Simulation summary

We ran r²SCAN on trigonal Mg₂VO₃ in P3̄m1, #164 and found that its ΔE_f is -2.73 eV/atom.

When hexagonal AcCuSi in P6₃/mmc, #194 is calculated with PBEsol, the ΔE_f is -0.54 eV/atom.